DFT results

| compound | system | method | longest distance from Ta to its first shell of neighbours [Å] | strain normal to the (001) plane [%] |
|---|---|---|---|---|
| CrB-type TaB | +1% (001) biaxial strain | DFT-r2SCAN | 2.597 | -0.555 |